| crystal | symmetry | case | theory | remark | result |
|---|---|---|---|---|---|
| NaNiAsO4 | R-3, No. 148 | - | r²SCAN+U | - | S_vib(50 K) 14.7 J/(mol K); S_vib(100 K) 44.8 J/(mol K); S_vib(200 K) 104.3 J/(mol K); S_vib(298 K) 151.9 J/(mol K); S_vib(600 K) 256.2 J/(mol K); S_vib(1000 K) 340.2 J/(mol K) |
| FeIr4Zn | - | (110) film, about 8 Å thick, with Os for the outermost Fe | PBEsol+DMFT | - | linear specific heat coefficient γ 17.832 mJ/(mol K²) |
| YIn3Te4 | R-3m, No. 166 | - | r²SCAN+rVV10 | - | E_hull 62 meV per atom; atomization energy per atom 3.53 eV/atom; DOS at the Fermi level 0.21 per eV per atom; unrenormalised electronic heat capacity coefficient 3.92 mJ/(mol K²); calculated density 6.19 g/cc; formation energy per atom including spin-orbit coupling -0.732 eV/atom |
| Ag3Al5S9 | P21, No. 4 | - | a learned potential, harmonic, at constant volume, without any electrons' part, on a structure that the potential relaxed and DFT didn't | - | lattice specific heat Cv at 298 K (harmonic phonons, ML potential) 366 J/(mol K) |
| ScSe2 | C2/m, No. 12 | - | r²SCAN, harmonic, at constant volume | - | isochoric heat capacity at 298 K from r2SCAN harmonic lattice dynamics 70.8 J/(mol K) |
| Ba2Pd6SbP | R-3m | - | r²SCAN | - | E_hull 18 meV per atom; atomization energy per atom 4.23 eV/atom; DOS at the Fermi level 0.51 per eV per atom; unrenormalised electronic heat capacity coefficient 12.0 mJ/(mol K²); calculated density 7.98 g/cc; formation energy per atom including spin-orbit coupling -0.766 eV/atom |
| Cu2GaBS4 | I-4, No. 82 | - | r²SCAN | - | heat capacity at constant volume (50 K) 37.6 J/(mol K); heat capacity at constant volume (100 K) 84.8 J/(mol K); heat capacity at constant volume (200 K) 142.4 J/(mol K); heat capacity at constant volume (298 K) 167.2 J/(mol K); heat capacity at constant volume (600 K) 190.4 J/(mol K); heat capacity at constant volume (1000 K) 196.0 J/(mol K) |
| VTe2 | P63mc, No. 186 | - | PBEsol+DMFT | - | linear specific heat coefficient γ 15.537 mJ/(mol K²) |
| Ca5Al2 | R-3m, No. 166 | - | r²SCAN | - | E_hull 26 meV per atom; atomization energy per atom 2.68 eV/atom; DOS at the Fermi level 0.27 per eV per atom; unrenormalised electronic heat capacity coefficient 4.48 mJ/(mol K²); calculated density 1.88 g/cc |
| V2O3 | C2/m, No. 12 | - | PBEsol+DMFT | - | linear specific heat coefficient γ 55.30 mJ/(mol K²) |
| RuZn3 | I4/mmm, No. 139 | - | r²SCAN | - | heat capacity at constant volume (50 K) 26.0 J/(mol K); heat capacity at constant volume (100 K) 64.8 J/(mol K); heat capacity at constant volume (200 K) 88.8 J/(mol K); heat capacity at constant volume (298 K) 94.4 J/(mol K); heat capacity at constant volume (600 K) 98.4 J/(mol K); heat capacity at constant volume (1000 K) 99.2 J/(mol K) |
| YZrFeAl3 | R3m | - | PBEsol+DMFT | - | linear specific heat coefficient γ 29.130 mJ/(mol K²) |
| Ba4Nb3O10 | I4/mmm, No. 139 | - | r²SCAN | - | S_vib(50 K) 31 J/(mol K); S_vib(100 K) 110 J/(mol K); S_vib(200 K) 269 J/(mol K); S_vib(298 K) 398 J/(mol K); S_vib(600 K) 665 J/(mol K); S_vib(1000 K) 876 J/(mol K) |
| CaBiCr2O8 | I-4m2, No. 119 | - | r²SCAN | - | E_hull 40 meV per atom; atomization energy per atom 4.93 eV/atom; DOS at the Fermi level 0.27 per eV per atom; unrenormalised electronic heat capacity coefficient 7.6 mJ/(mol K²); calculated density 4.81 g/cc; formation energy per atom including spin-orbit coupling -2.048 eV/atom |
| Pd3In2Sn3 | R-3m, No. 166 | - | PBEsol+DMFT | - | linear specific heat coefficient γ 6.200 mJ/(mol K²) |
| bastnäsite (Ce(CO3)F) | - | - | r²SCAN+U | - | S_vib(50 K) 9.0 J/(mol K); S_vib(100 K) 32.4 J/(mol K); S_vib(200 K) 80.4 J/(mol K); S_vib(298 K) 117.6 J/(mol K); S_vib(600 K) 198.0 J/(mol K); S_vib(1000 K) 266.4 J/(mol K) |
| La3Bi5O12 | I-43m, No. 217 | - | r²SCAN | - | S_vib(50 K) 66 J/(mol K); S_vib(100 K) 186 J/(mol K); S_vib(200 K) 392 J/(mol K); S_vib(298 K) 548 J/(mol K); S_vib(600 K) 866 J/(mol K); S_vib(1000 K) 1112 J/(mol K) |
| Y3GaO6 | Cmc21, No. 36 | - | r²SCAN, harmonic | - | upper bound over lower bound of the lowest forbidden phonon frequency range (DFT-r2SCAN, 1 if there is none) 1.07; zero-point energy (r2SCAN) 62.8 meV per atom; harmonic vibrational entropy at 298 K from r2SCAN 195 J/(mol K) |
| Sc2FeAg | P4/mmm, No. 123 | - | PBEsol+DMFT | - | linear specific heat coefficient γ 6.020 mJ/(mol K²) |
| Sc4Ru2PdZn | R-3m, No. 166 | - | r²SCAN | - | E_hull 40 meV per atom; atomization energy per atom 4.95 eV/atom; DOS at the Fermi level 0.55 per eV per atom; unrenormalised electronic heat capacity coefficient 10.48 mJ/(mol K²); calculated density 6.75 g/cc |
| melt-quenched amorphous Cu-Si-P (28 at.% Si and 14 at.% P, balance Cu) | - | - | r²SCAN | a learned potential made the glass | DOS at the Fermi level 0.26 per eV per atom; Sommerfeld parameter γ without mass enhancement 0.73 ×10⁻⁴ k_B/K per atom |
| CaIr2Al5 | Immm, No. 71 | - | r²SCAN | - | E_hull 99 meV per atom; atomization energy per atom 5.02 eV/atom; DOS at the Fermi level 0.42 per eV per atom; unrenormalised electronic heat capacity coefficient 7.92 mJ/(mol K²); calculated density 6.45 g/cc; formation energy per atom including spin-orbit coupling -0.726 eV/atom |
| Ti2Pd2GaBi | I-42d, No. 122 | - | r²SCAN | - | heat capacity at constant volume (50 K) 41.4 J/(mol K); heat capacity at constant volume (100 K) 95.4 J/(mol K); heat capacity at constant volume (200 K) 132.0 J/(mol K); heat capacity at constant volume (298 K) 141.0 J/(mol K); heat capacity at constant volume (600 K) 147.6 J/(mol K); heat capacity at constant volume (1000 K) 148.8 J/(mol K) |
| CrMoB2 | Amm2, No. 38 | - | PBEsol+DMFT | - | linear specific heat coefficient γ 7.176 mJ/(mol K²) |